Q: What does PBEsol+DMFT give for Ru2Co2Ni (space group P2/m) (-3% biaxial strain in the (001) plane)?
A: The electronic specific-heat coefficient γ is 55.05 mJ/(mol K²).

Q: What does PBEsol+DMFT give for the praseodymium cobalt carbide PrCoC₂ (space group Cc, No. 9) (remark: doubtful: the k-mesh, or the interpolation on it, may be too coarse)?
A: The electronic specific-heat coefficient γ is 2.232 mJ/(mol K²).

Q: What does PBEsol+DMFT give for intermetallic IrNiCu (space group I4mm, No. 107) (at 5 gigapascals)?
A: The electronic specific-heat coefficient γ is 11.196 mJ/(mol K²).

Q: What does PBEsol+DMFT give for Ti2Sb (space group P63/mmc)?
A: The electronic specific-heat coefficient γ is 15.975 mJ/(mol K²).

Task: estimate the PBEsol+DMFT result for 1T-niobium disulfide (NbS2) (space group P3̄m1, No. 164).
Answer: electronic specific-heat coefficient γ 5.307 mJ/(mol K²)
Experiment gives NbS2 (phase not stated) a Sommerfeld coefficient of 10.71 mJ/(mol K²).

Task: estimate the PBEsol+DMFT result for the manganese aluminum silicide MnAl₆Si₂ (space group P6̄2m, No. 189).
Answer: electronic specific-heat coefficient γ 9.306 mJ/(mol K²)

Q: What does PBEsol+DMFT give for the barium nickel germanide BaNiGe₃ (space group I4mm, No. 107) (lattice fixed to that of BaPtGe₃)?
A: The electronic specific-heat coefficient γ is 5.390 mJ/(mol K²).

Q: What does PBEsol+DMFT give for intermetallic Ti₅Co₇ (space group P3̄m1, No. 164)?
A: The electronic specific-heat coefficient γ is 61.00 mJ/(mol K²).

Task: estimate the PBEsol+DMFT result for intermetallic Fe₃Sn (space group P6₃/mmc, No. 194).
Answer: electronic specific-heat coefficient γ 145.76 mJ/(mol K²)

Q: What does PBEsol+DMFT give for the strontium copper palladium phosphide Sr₂CuPd₃P₄ (space group P4̄m2, No. 115)?
A: The electronic specific-heat coefficient γ is 9.66 mJ/(mol K²).

Q: What does PBEsol+DMFT give for the lanthanum lutetium copper oxide LaLuCu₂O₅ (space group Cm, No. 8) (+1.2% uniaxial strain parallel to [010])?
A: The electronic specific-heat coefficient γ is 11.664 mJ/(mol K²).

Task: estimate the PBEsol+DMFT result for intermetallic Mo₂Cr₃Fe (space group R3̄m, No. 166).
Answer: electronic specific-heat coefficient γ 27.402 mJ/(mol K²)

Q: What does PBEsol+DMFT give for a 2D form of iron nickel selenide FeNiSe₄ (space group C2/m, No. 12) (N = 2 layers)?
A: The electronic specific-heat coefficient γ is 43.818 mJ/(mol K²).

Task: estimate the PBEsol+DMFT result for ZrMoS₂Te₂ (space group P6̄m2, No. 187).
Answer: electronic specific-heat coefficient γ 10.428 mJ/(mol K²)

Q: What does PBEsol+DMFT give for Ru2Ni (space group I4/mmm)?
A: The electronic specific-heat coefficient γ is 13.854 mJ/(mol K²).

Q: What does PBEsol+DMFT give for a thin film exposing the (101) face of intermetallic Zr₂TiZn₃ (approximately 12 Å thick, {310} in cubic notation, with magnesium replacing the outermost zinc)?
A: The electronic specific-heat coefficient γ is 18.150 mJ/(mol K²).